Computed values

PET-OMat-S (machine-learned potential) predicts that TaAl₈ (space group I4/mmm, no. 139) has a cell volume per atom of 16.6 Å³/atom.